Computed values

Compound	Space group	System	Theory	Result
BaGaAlS4	P4/nbm, no. 125	conduction-band electrons	r2SCAN + SOC	highest power factor over relaxation time (300 K) 2.7 ×10¹⁰ W/(m K² s); highest power factor over relaxation time (600 K) 9.2 ×10¹⁰ W/(m K² s); highest power factor over relaxation time (900 K) 17 ×10¹⁰ W/(m K² s)
C16H19NO3S	P1, no. 1	-	r2SCAN+rVV10	electrons per atom (filled shells, C 2p) 2.8; band centre from the valence band top (filled shells, C 2p) -5.26 eV; electrons per atom (filled shells, H 1s) 0.7; band centre from the valence band top (filled shells, H 1s) -5.62 eV; electrons per atom (filled shells, O 2p) 4.6; band centre from the valence band top (filled shells, O 2p) -3.53 eV